tetragonal Cu8Mn (space group I4/mmm); DFT-r2SCAN; Fermi-level DOS projected onto Mn 3d orbitals (per eV per Mn atom) 0.45; Fermi-level DOS projected onto Cu 3d orbitals (per eV per Cu atom) 0.11
orthorhombic Ga2Pt2Mn (space group Pmmn); DFT-r2SCAN; Fermi-level DOS projected onto Mn 3d orbitals (per eV per Mn atom) 0.27; Fermi-level DOS projected onto Pt 5d orbitals (per eV per Pt atom) 0.22; Fermi-level DOS projected onto Ga 4s orbitals (per eV per Ga atom) 0.066; Fermi-level DOS projected onto Ga 4p orbitals (per eV per Ga atom) 0.32
tetragonal Al6VTi (space group P4/mmm); DFT-r2SCAN; Fermi-level DOS projected onto Ti 3d orbitals (per eV per Ti atom) 0.84; Fermi-level DOS projected onto V 3d orbitals (per eV per V atom) 1.10; Fermi-level DOS projected onto Al 3p orbitals (per eV per Al atom) 0.077
trigonal Pt3HfMg2 (space group P-3m1); DFT-r2SCAN; Fermi-level DOS projected onto Hf 5d orbitals (per eV per Hf atom) 0.79; Fermi-level DOS projected onto Pt 5d orbitals (per eV per Pt atom) 0.27
tetragonal PdCr3N (space group P-4m2); DFT-r2SCAN; Fermi-level DOS projected onto Cr 3d orbitals (per eV per Cr atom) 0.65; Fermi-level DOS projected onto Pd 4d orbitals (per eV per Pd atom) 0.25; Fermi-level DOS projected onto N 2p orbitals (per eV per N atom) 0.22
monoclinic Al2MoTi2 (space group C2/m); DFT-r2SCAN; Fermi-level DOS projected onto Ti 3d orbitals (per eV per Ti atom) 1.08; Fermi-level DOS projected onto Mo 4d orbitals (per eV per Mo atom) 0.46; Fermi-level DOS projected onto Al 3p orbitals (per eV per Al atom) 0.18
monoclinic Nb5Ba5O14 (space group P2/m); DFT-r2SCAN; Fermi-level DOS projected onto Ba 5d orbitals (per eV per Ba atom) 0.059; Fermi-level DOS projected onto Nb 4d orbitals (per eV per Nb atom) 1.00; Fermi-level DOS projected onto O 2p orbitals (per eV per O atom) 0.057
hexagonal AuNiS2 (space group P63/mmc); DFT-r2SCAN; Fermi-level DOS projected onto Ni 3d orbitals (per eV per Ni atom) 0.46; Fermi-level DOS projected onto Au 5d orbitals (per eV per Au atom) 0.11; Fermi-level DOS projected onto S 3p orbitals (per eV per S atom) 0.38
tetragonal Zn3La4Si (space group P4/mmm); DFT-r2SCAN; Fermi-level DOS projected onto La 5d orbitals (per eV per La atom) 1.23; Fermi-level DOS projected onto La 4f orbitals (per eV per La atom) 0.15; Fermi-level DOS projected onto Zn 3d orbitals (per eV per Zn atom) 0.016; Fermi-level DOS projected onto Si 3p orbitals (per eV per Si atom) 0.53
tetragonal Ni2SmP2 (space group I4/mmm); DFT-r2SCAN; Fermi-level DOS projected onto Sm 5d orbitals (per eV per Sm atom) 0.31; Fermi-level DOS projected onto Ni 3d orbitals (per eV per Ni atom) 0.40; Fermi-level DOS projected onto P 3p orbitals (per eV per P atom) 0.20
NbNi5Cu2 (space group I4/mmm); DFT-r2SCAN; Fermi-level DOS projected onto Nb 4d orbitals (per eV per Nb atom) 0.41; Fermi-level DOS projected onto Ni 3d orbitals (per eV per Ni atom) 0.40; Fermi-level DOS projected onto Cu 3d orbitals (per eV per Cu atom) 0.17
Sc2CuAl9 (space group P4/mmm); DFT-r2SCAN; Fermi-level DOS projected onto Sc 3d orbitals (per eV per Sc atom) 0.44; Fermi-level DOS projected onto Cu 3d orbitals (per eV per Cu atom) 0.13; Fermi-level DOS projected onto Al 3p orbitals (per eV per Al atom) 0.19
tetragonal AlCoFe6 (space group P4/mmm); DFT-r2SCAN; Fermi-level DOS projected onto Fe 3d orbitals (per eV per Fe atom) 0.37; Fermi-level DOS projected onto Co 3d orbitals (per eV per Co atom) 0.12; Fermi-level DOS projected onto Al 3p orbitals (per eV per Al atom) 0.22
tetragonal Zn9AuPd2 (space group P4/mmm); DFT-r2SCAN; Fermi-level DOS projected onto Pd 4d orbitals (per eV per Pd atom) 0.17; Fermi-level DOS projected onto Au 5d orbitals (per eV per Au atom) 0.050; Fermi-level DOS projected onto Zn 3d orbitals (per eV per Zn atom) 0.006
monoclinic AlRh6Fe (space group C2/m); DFT-r2SCAN; Fermi-level DOS projected onto Fe 3d orbitals (per eV per Fe atom) 0.81; Fermi-level DOS projected onto Rh 4d orbitals (per eV per Rh atom) 0.79; Fermi-level DOS projected onto Al 3p orbitals (per eV per Al atom) 0.15
tetragonal In3Rh4Y (space group P4/mmm); DFT-r2SCAN; Fermi-level DOS projected onto Y 4d orbitals (per eV per Y atom) 0.12; Fermi-level DOS projected onto Rh 4d orbitals (per eV per Rh atom) 0.27; Fermi-level DOS projected onto In 5s orbitals (per eV per In atom) 0.027; Fermi-level DOS projected onto In 5p orbitals (per eV per In atom) 0.15
monoclinic CrCe2Na3S6 (space group C2/m); DFT-r2SCAN; Fermi-level DOS projected onto Ce 5d orbitals (per eV per Ce atom) 0.040; Fermi-level DOS projected onto Ce 4f orbitals (per eV per Ce atom) 1.56; Fermi-level DOS projected onto Cr 3d orbitals (per eV per Cr atom) 0.58; Fermi-level DOS projected onto S 3p orbitals (per eV per S atom) 0.053
orthorhombic Ga2Ru2La7 (space group Imm2); DFT-r2SCAN; Fermi-level DOS projected onto La 5d orbitals (per eV per La atom) 0.63; Fermi-level DOS projected onto La 4f orbitals (per eV per La atom) 0.066; Fermi-level DOS projected onto Ru 4d orbitals (per eV per Ru atom) 0.20; Fermi-level DOS projected onto Ga 4s orbitals (per eV per Ga atom) 0.012; Fermi-level DOS projected onto Ga 4p orbitals (per eV per Ga atom) 0.28
hexagonal Ni12Ho2As7 (space group P-6); DFT-r2SCAN; Fermi-level DOS projected onto Ho 5d orbitals (per eV per Ho atom) 0.47; Fermi-level DOS projected onto Ni 3d orbitals (per eV per Ni atom) 0.60; Fermi-level DOS projected onto As 4s orbitals (per eV per As atom) 0.023; Fermi-level DOS projected onto As 4p orbitals (per eV per As atom) 0.29
tetragonal ordered Rb0.5Na0.5AlSi (space group P4mm); DFT-r2SCAN; Fermi-level DOS projected onto Al 3p orbitals (per eV per Al atom) 0.038; Fermi-level DOS projected onto Si 3p orbitals (per eV per Si atom) 0.31
Bi2CoPtO8 (space group Cmmm); r²SCAN+U; Fermi-level DOS projected onto Bi 6s orbitals (per eV per Bi atom) 0.006; Fermi-level DOS projected onto Bi 6p orbitals (per eV per Bi atom) 0.001; Fermi-level DOS projected onto Co 3d orbitals (per eV per Co atom) 0.11; Fermi-level DOS projected onto Pt 5d orbitals (per eV per Pt atom) 0.079; Fermi-level DOS projected onto O 2p orbitals (per eV per O atom) 0.028
EuMo6Se8 (space group R-3); DFT-r2SCAN; Fermi-level DOS projected onto Eu 5d orbitals (per eV per Eu atom) 0.099; Fermi-level DOS projected onto Eu 4f orbitals (per eV per Eu atom) 3.63; Fermi-level DOS projected onto Mo 4d orbitals (per eV per Mo atom) 0.61; Fermi-level DOS projected onto Se 4p orbitals (per eV per Se atom) 0.25
tetragonal Ni12Fe3Cr (space group P4/mmm); DFT-r2SCAN; Fermi-level DOS projected onto Cr 3d orbitals (per eV per Cr atom) 2.28; Fermi-level DOS projected onto Fe 3d orbitals (per eV per Fe atom) 0.20; Fermi-level DOS projected onto Ni 3d orbitals (per eV per Ni atom) 0.60
La5Pd2In (space group I4/mcm); DFT-r2SCAN; Fermi-level DOS projected onto La 5d orbitals (per eV per La atom) 0.91; Fermi-level DOS projected onto La 4f orbitals (per eV per La atom) 0.094; Fermi-level DOS projected onto Pd 4d orbitals (per eV per Pd atom) 0.13; Fermi-level DOS projected onto In 5s orbitals (per eV per In atom) 0.032; Fermi-level DOS projected onto In 5p orbitals (per eV per In atom) 0.52